DFT results

We ran PBE+U on Ag2V3BiO8 (P2/c) (remark: another spin order may be lower) and found that its magnetic moment is 2.00 μB/formula unit.
When HgZnCr<sub>2</sub>O<sub>8</sub> (C2/m) is calculated with r²SCAN, the magnetic moment is 0.00 μB/formula unit.
When WCo<sub>3</sub> (P-6m2) is calculated with r²SCAN, the magnetic moment is 0.00 μB/formula unit.
When W<sub>3</sub>N<sub>5</sub> (Pbca) is calculated with r²SCAN, the magnetic moment is 0.00 μB/formula unit.
When CoPd3 (P4/mmm) is calculated with LDA, the magnetic moment is 2.76 μB/formula unit.
We ran r²SCAN on KZnCrO<sub>3</sub> (R3m) (remark: the magnetic order is undecided) and found that its magnetic moment is 0.00 μB/formula unit.
When VSnNbS6 (Cm) is calculated with HSE06+D3(BJ) (remark: another spin order may be lower), the magnetic moment is 2.00 μB/formula unit.
When Mg<sub>38</sub>GeO<sub>40</sub> (P2/m) is calculated with HSE06, the magnetic moment is 0.00 μB/formula unit.
When Y<sub>2</sub>Fe<sub>3</sub>Ru (R-3m) is calculated with r²SCAN, the magnetic moment is 6.94 μB/formula unit.
When V<sub>4</sub>Nb<sub>2</sub>MoWTe<sub>16</sub> (Amm2) is calculated with HSE06 (remark: another spin order may be lower), the magnetic moment is 4.30 μB/formula unit.
When MnIrBi<sub>3</sub> (Cmmm) is calculated with TM (remark: another spin order may be lower), the magnetic moment is 3.82 μB/formula unit.
We ran r²SCAN on Sr<sub>3</sub>La<sub>5</sub>Al<sub>4</sub>Hf<sub>4</sub>O<sub>24</sub> (R3) (remark: the magnetic order is undecided) and found that its magnetic moment is 1.00 μB/formula unit.
We ran PBEsol on Zr<sub>3</sub>Sc<sub>5</sub>Fe<sub>2</sub>Co<sub>6</sub> (C2) (remark: doubtful: it relaxed to a cell whose proportions differ from the given one's by over 8%; another spin order may be lower) and found that its magnetic moment is 1.79 μB/formula unit.
We ran revTPSS on theta-Fe<sub>4</sub>Al<sub>13</sub> (C2/m) and found that its magnetic moment is 0.00 μB/formula unit.
We ran r²SCAN on AcBiO<sub>2</sub>Se (I4mm) and found that its magnetic moment is 0.00 μB/formula unit.
When SrCu<sub>9</sub>Si<sub>4</sub> (I4/mcm) is calculated with r²SCAN, the magnetic moment is 0.00 μB/formula unit.